Simulation summary

| Compound | Space group | Case | Method | Remark | Formation energy with Fermi level in mid gap [eV] |
|---|---|---|---|---|---|
| ZnHgS2 | #31 | Hg vacancy (V_Hg), at the allowed chemical potentials that minimize its formation energy | r2SCAN with HSE06 band edges | further charges may be stable | 1.36 |
| luzonite-type Ga3InP4 | #215 | Mg atom occupying a Ga lattice site (Mg_Ga), at the allowed chemical potentials that minimize its formation energy | r2SCAN with HSE06 band edges | - | 0.27 |
| MgBaTe2O7 | #40 | Cl atom occupying an O lattice site (Cl_O), growth environment most conducive to this defect, lattice site 8c (0.01, 0.34, 0.81) | r2SCAN with HSE06 band edges | - | 1.81 |
| antimony sulfate (Sb2(SO4)3) | #14 | Mg atom occupying a Sb lattice site (Mg_Sb), lattice site 4e (0.35, 0.06, 0.78), growth environment where the defect forms most readily | r2SCAN with HSE06 band edges | further charges may be stable | -0.04 |
| C14H8Cu2N6O | C2/c | N vacancy, site 8f at 0.13 0.18 0.13, in equilibrium with the phases into which the crystal would decompose | r2SCAN+rVV10 with HSE06 band edges | - | 1.65 |
| ZrY2CaO6 | #146 | Li atom occupying a Ca lattice site (Li_Ca), at the allowed chemical potentials that minimize its formation energy | r2SCAN with HSE06 band edges | - | -0.06 |
| benzene chromium tricarbonyl (C9H6CrO3) | #11 | C vacancy (V_C), Wyckoff position 4f (0.11, 0.12, 0.74), chemical potentials set by the host's decomposition products | r2SCAN+rVV10 with HSE06 band edges | further charges may be stable | 0.83 |
| cubic zirconium(IV) nitride | - | Sc atom occupying a Zr lattice site (Sc_Zr), in equilibrium with the competing phases the host would decompose into | r2SCAN with HSE06 band edges | - | 0.83 |
| SrBe2N2 | I4/mcm | Eu on Sr's site, in the growth that favours it most | r2SCAN with HSE06 band edges | - | -0.02 |
| aragonite calcium carbonate | - | N atom occupying an O lattice site (N_O), 8d site (0.09, 0.03, 0.82), growth conditions most favorable to the defect | r2SCAN with HSE06 band edges | further charges may be stable | 2.35 |
| CaSr4O5 | #87 | Cr atom occupying a Ca lattice site (Cr_Ca), at the allowed chemical potentials that minimize its formation energy | r2SCAN with HSE06 band edges | further charges may be stable | 0.68 |
| BeCd3Te4 | #121 | native Te interstitial (Te_i), at the allowed chemical potentials that minimize its formation energy | r2SCAN+rVV10 with HSE06 band edges | - | 1.80 |